First-principles data

crystal & symmetry & method & result \\
\hline
Al$_6$AuBa & P4/mmm & r²SCAN & interband ε$_2$ at 3 eV 22; interband ε$_2$ at 5 eV 4.4 \\
Au$_5$Ag$_6$Sb & Immm & r²SCAN & interband ε$_2$ at 3 eV 6.0; interband ε$_2$ at 5 eV 4.2 \\
RhZr$_2$Si & Pmc2$_1$ & r²SCAN & interband ε$_2$ at 0.5 eV 74; interband ε$_2$ at 0.75 eV 44; interband ε$_2$ at 1 eV 40; interband ε$_2$ at 1.25 eV 40; interband ε$_2$ at 1.5 eV 34; interband ε$_2$ at 2 eV 26 \\
Y$_2$SrS$_3$ & Immm & r²SCAN & interband ε$_2$ at 0.5 eV 5.7; interband ε$_2$ at 0.75 eV 19; interband ε$_2$ at 1 eV 7.4; interband ε$_2$ at 1.25 eV 2.7; interband ε$_2$ at 1.5 eV 1.5; interband ε$_2$ at 2 eV 0.90 \\
Ni$_2$MnTa & P4/mmm & r²SCAN & interband ε$_2$ at 3 eV 24; interband ε$_2$ at 5 eV 10 \\
CuZrHf & P4/mmm & r²SCAN & interband ε$_2$ at 0.5 eV 66; interband ε$_2$ at 0.75 eV 48; interband ε$_2$ at 1 eV 38; interband ε$_2$ at 1.25 eV 31; interband ε$_2$ at 1.5 eV 29; interband ε$_2$ at 2 eV 20 \\
SnNbTiB & P$\bar{6}$m2 & r²SCAN & interband ε$_2$ at 3 eV 19; interband ε$_2$ at 5 eV 14 \\
VMoB3 & Cmcm & r²SCAN & interband ε$_2$ at 3 eV 14; interband ε$_2$ at 5 eV 13 \\
Ga$_4$Ni$_2$Y$_3$ & C2/m & r²SCAN & interband ε$_2$ at 0.5 eV 65; interband ε$_2$ at 0.75 eV 53; interband ε$_2$ at 1 eV 47; interband ε$_2$ at 1.25 eV 30; interband ε$_2$ at 1.5 eV 24; interband ε$_2$ at 2 eV 15 \\
SnNi$_5$As & P4/mmm & r²SCAN & interband ε$_2$ at 0.5 eV 57; interband ε$_2$ at 0.75 eV 59; interband ε$_2$ at 1 eV 47; interband ε$_2$ at 1.25 eV 43; interband ε$_2$ at 1.5 eV 26; interband ε$_2$ at 2 eV 17 \\
TaIr$_2$Si & Cmcm & r²SCAN & interband ε$_2$ at 0.5 eV 18; interband ε$_2$ at 0.75 eV 19; interband ε$_2$ at 1 eV 22; interband ε$_2$ at 1.25 eV 22; interband ε$_2$ at 1.5 eV 20; interband ε$_2$ at 2 eV 28 \\
Ni$_6$Ge$_2$B & P$\bar{6}$2m & r²SCAN & interband ε$_2$ at 0.5 eV 42; interband ε$_2$ at 0.75 eV 23; interband ε$_2$ at 1 eV 25; interband ε$_2$ at 1.25 eV 23; interband ε$_2$ at 1.5 eV 23; interband ε$_2$ at 2 eV 23 \\